cubic MgO (space group Fm-3m, #225), point defect C(Mg) by r2SCAN with HSE06 band edges (remark: further charges may be stable) => unpaired-spin count for q = +2 0.00, unpaired-spin count for q = +1 1, unpaired-spin count for q = 0 0.00, unpaired-spin count for q = -2 2